First-principles data

compound; symmetry; system; theory; remark; result
silver(I) hydrosulfide; Aem2, no. 39; -; r²SCAN+rVV10; -; "E_above_hull 24 meV/atom; cohesive energy E_c 2.98 eV per atom; D_calc 4.30 g/cm3"
Pbcm lead(II) oxide (100)/F4̄3m aluminum phosphide (110); -; -; r²SCAN+rVV10; -; "ideal work of separation (W_sep) 0.29 J/m2; minimum distance across the interface d_min 3.44 Å; interface dipole (ID) -0.29 eV"
Mg₃TeSe₂; Cc, no. 9; N_Te; r²SCAN+rVV10 with HSE06 band edges; further charges may be stable; "acceptor ionization energy (0/−) 0.75 eV; (0/−) level's depth below the conduction band minimum 2.50 eV"
Ba2YbTaO6; Fm-3m; -; BLYP; -; spin moment of ytterbium 0.84 Bohr magnetons
Ag2BiSbSe4; Imma; -; r²SCAN; -; "number of 4d electrons per silver atom in filled states 9.9; occupied Ag 4d band center relative to the valence band maximum -3.85 eV; number of 6s electrons per bismuth atom in filled states 2.0; occupied Bi 6s band center relative to the valence band maximum -10.87 eV; number of 6p electrons per bismuth atom in filled states 2.3; number of 5s electrons per antimony atom in filled states 2.0"
CuNiFe₄O₈; C2/m, no. 12; -; r²SCAN+U; -; "B/G ratio 2.73; longitudinal elastic wave velocity (v_l) 7.33 km/s; S-wave velocity V_S 3.64 km/s; average speed of sound 4.08 km/s; characteristic Debye temperature Θ 555 K; theoretical minimum κ_L 1.7 W/mK"
LaAu₂ZnGa; I4̄m2, no. 119; -; r²SCAN; -; "elastic stiffness C11 127 GPa; elastic stiffness C12 74.1 GPa; elastic stiffness C13 92.6 GPa; elastic stiffness C33 107 GPa; elastic stiffness C44 28.9 GPa; elastic stiffness C66 5.0 GPa"
Pd₇Sn; Fm3̄m, no. 225; -; r²SCAN; -; "colour parameter L* 84; CIELAB a* 1; CIELAB yellow-blue coordinate b* 8; CIELAB chroma C* 8"
Zr₆PdAs₂; P6̄2m, no. 189; -; r²SCAN; -; calculated E_gap 0.00 eV
Tl₅SeBr₂F; Cmc2₁, no. 36; -; r²SCAN+rVV10; -; "number of 6s electrons per thallium atom in filled states 1.8; occupied Tl 6s band center relative to the valence band maximum -4.54 eV; number of 6p electrons per thallium atom in filled states 0.8; occupied Tl 6p band center relative to the valence band maximum -3.15 eV; number of 4p electrons per selenium atom in filled states 4.5; occupied Se 4p band center relative to the valence band maximum -1.58 eV"
Ru2HfSi; Fm-3m; As on Si's site; r²SCAN with HSE06 band edges; -; "(+/0) level relative to the valence band maximum 0.84 eV; donor ionization energy (+/0) 0.00 eV"
Ag₂PdAuCl₆; P1, no. 1; -; r²SCAN+rVV10; -; magnitude of the Au spin magnetic moment with spin-orbit coupling 0.37 Bohr magnetons